Simulation summary

| Formula | Space group | Method | Cell volume per atom [Å^3/atom] |
|---|---|---|---|
| C2 Co1 Fe1 La1 | I-4m2, tetragonal | r2SCAN meta-GGA | 12.2 |